{"compound": "amorphous Fe57Co21Ta12Mo10", "method": "r2SCAN", "remark": "a learned potential made the glass; this method failed its lab check", "vibrational thermal conductivity at 300 K [W/(m K)]": 0.69}
{"compound": "amorphous Co65Fe22Nb13", "method": "r2SCAN", "remark": "a learned potential made the glass; some cells are partly ordered; this method failed its lab check", "vibrational thermal conductivity at 300 K [W/(m K)]": 0.93}